Na2PdPtIn4 (space group Amm2, #38) by r2SCAN => real part of the relative permittivity at 633 nm -11, Im(ε) at 633 nm 16
CaCu2Zn2 (space group I4/mmm, #139) by r2SCAN => g(EF) 0.44 per eV per atom
Sc6Si2TeSe3 (space group C2/m) by HSE06 => calculated band gap 0.0 eV
KBiO2 (space group C2/c, #15) by r²SCAN+rVV10 with the gap of HSE06, with independent particles => k (film, λ = 193 nm) 1.27, n (film, λ = 193 nm) 2.10
sphene (calcium titanium silicate) (space group C2/c, #15), hydrogen in an interstitial position, growth conditions most conducive to defect formation by r²SCAN with HSE06 band edges (remark: further charges may be stable) => defect formation energy E^f for a mid-gap Fermi level -0.19 eV
Fe2PdNi6 (space group C2/m, #12) by HSE06 (remark: doubtful: it includes the strain energy of another functional's geometry) => ΔHf -0.2 eV per atom
C30H32N6O2 (space group P-1, #2) by r²SCAN+rVV10 => electron effective mass at 2° from the b axis 1.7 m0, conduction-band effective mass 7° off the bc-plane normal 23 m0
AgCu2NbSe4 (space group P-42m, #111), conduction-band electrons by r²SCAN+SOC => peak τ-scaled power factor σS²/τ at 300 K under the constraint abs(S) ≥ 100 μV K⁻¹ 7.1 ×10¹⁰ W/(m K² s)
Na9Ag3Sb4O16 (space group P2, #3) by HSE06 => crystal density 5.117 g/cm3, average nearest-neighbor distance 2.095 Å, cell length a 6.832 Å, lattice parameter b 6.683 Å, unit-cell parameter c 9.052 Å, conventional unit-cell parameter β 90.03 degrees
Er2SiBr2 (space group P-3m1, #164) by HSE06+D3 (remark: 4f moments left out) => magnetic moment 0.0 Bohr magnetons per atom
K3CeV2O8 (space group P-3m1) by r²SCAN+U => mean atomic volume 17 Å^3/atom
SrMg7Ag5 (space group Imm2, #44) by r2SCAN => plasma energy 5.12 eV, Fermi velocity vF (rms) 6.89 ×10⁵ m/s, ρλ 14.3 ×10⁻¹⁶ Ω m², plasma frequency along the direction where it is lowest 4.94 eV, largest principal value of ωp 5.32 eV, product of resistivity and electron mean free path along the most favourable axis 13.6 ×10⁻¹⁶ Ω m²
CdAsP (space group I212121), at 300 K by r2SCAN => 50% quantile of the κL-weighted phonon frequency distribution for a 100 nm grain size 51 cm^-1, 90% quantile of the κL-weighted phonon frequency distribution for a 100 nm grain size 108 cm^-1
Sc5Ru4Hg (space group P4/mmm, #123) by r2SCAN => reflectivity for light of wavelength 450 nm 40 %, reflectivity for light of wavelength 550 nm 44 %, reflectivity for light of wavelength 633 nm 41 %, reflectivity for light of wavelength 650 nm 40 %
Ga3Pu(BO3)4 (space group C2) by r²SCAN+U => magnetic moment 0.2 Bohr magnetons per atom
Ag2CdSnSeS3 (space group Cm) by HSE06+SOC => ni(600 K) 3.6e+14 cm⁻³, ni(900 K) 3.2e+16 cm⁻³
Ba3TeO6 (space group R-3) by r2SCAN => Vzz at the Ba nucleus 7.89 ×10²¹ V/m², Ba-site field-gradient asymmetry parameter 0.60, magnitude of the Ba quadrupole coupling constant 45.0 MHz, highest Ba NQR frequency 23.9 MHz
Y4Au2Zn (space group R-3m) by r2SCAN => small-sphere absorption in water over the 400–700 nm range 26 μm²/μm³, small-sphere absorption in water over the 700–1350 nm range 7.5 μm²/μm³
KPr(SeO4)2 (space group P21/c) by r2SCAN => average on-site force constant of K 36 N/m, average on-site force constant of Pr 193 N/m, average on-site force constant of Se 952 N/m, average on-site force constant of O 264 N/m
CaZnSbH (space group P4/nmm, #129) by r²SCAN+rVV10 => crystal density 4.99 g/cm3, energy above the convex hull of competing phases 39 meV atom⁻¹, cohesion energy 2.86 eV per atom
ZrRhIn (space group Pnma, #62) by r2SCAN => reflectivity for light of wavelength 450 nm 51 %, reflectivity for light of wavelength 550 nm 53 %, reflectivity for light of wavelength 633 nm 53 %, reflectivity for light of wavelength 650 nm 54 %
P213 RuSi(100) on R-3m MgAl2Se4(0001) by r²SCAN+rVV10 with HSE06 band edges => valence band offset of RuSi with respect to MgAl2Se4 1.08 eV, conduction band offset of RuSi with respect to MgAl2Se4 -0.185 eV
GaAl2C (space group P63/mmc, #194) by r2SCAN => phonon cutoff energy 99 meV
PdTi11O24 (space group C222, #21), (131) surface plane, on: cation by r²SCAN+U => H2O adsorption energy at a metal or metalloid cation site -1.38 eV, NH3 adsorption energy at a metal or metalloid cation site -2.09 eV, E_ads(H2O) − E_ads(NH3) on a metal or metalloid ion 0.70 eV
CaRuZn (space group Imma, #74) by r2SCAN => Ru 4d PDOS per atom integrated over occupied states 7.8, DOS-weighted average of E − EF over occupied Ru 4d states -2.20 eV, Zn 3d PDOS per atom integrated over occupied states 10, DOS-weighted average of E − EF over occupied Zn 3d states -7.44 eV
PrHo3S6 (space group P21/m), Mg on Pr's site by HSE06 (remark: 4f levels left out) => (-1/+1) level relative to the valence band maximum 0.56 eV, (-1/+1) level's depth below the conduction band minimum 1.23 eV
Nb5Pd (space group Cmmm, #65), ε_biax = -2% in the (010) plane by r2SCAN => density of states N(E) averaged over approximately EF ± 0.2 eV 0.844 states/eV per atom, E_strained − E_unstrained 11.73 meV atom⁻¹, avg. in-plane stress (+ = tension) -5.317 GPa
Mg3Sn(CO3)4 (space group R32), holes by HSE06+SOC (remark: The holes are so heavy that they may hop rather than move in bands, which the calculation assumes) => thermopower S with 1e+18 carriers/cm³ at 900 K 812 μV K⁻¹, thermopower S with 1e+19 carriers/cm³ at 900 K 614 μV K⁻¹, thermopower S with 1e+20 carriers/cm³ at 900 K 415 μV K⁻¹, thermopower S with 1e+21 carriers/cm³ at 900 K 212 μV K⁻¹
Hf2CSn (space group R-3m, #166) by r2SCAN => intrinsic resistivity at 300 K 22 μΩ-cm
RbErZnTe3 (space group Cmcm, #63), 300 K by r²SCAN+rVV10 => lattice thermal conductivity along the a axis within a single 100 nm grain 1.6 W m⁻¹ K⁻¹, intragrain lattice thermal conductivity along b for a grain size of 100 nm 0.34 W m⁻¹ K⁻¹, c-axis lattice thermal conductivity of a single 100 nm grain 0.96 W m⁻¹ K⁻¹
RbK2PdF5 (space group P4/mbm, #127), (100) surface plane, top layer K, then 2 F by r2SCAN => E − E_VBM of occupied surface states 0.16 eV, scalar surface stress ½ Tr f (positive if tensile) 0.1 N/m
Nb2PS10 (space group P21212, #18), 300 K by r²SCAN+rVV10 => cubic anharmonic force as a percentage of the harmonic force at classical thermal displacements 15, percentage contribution of four-phonon processes to the scattering of heat-carrying phonons 10, percentage contribution of tunneling to thermal conductivity 11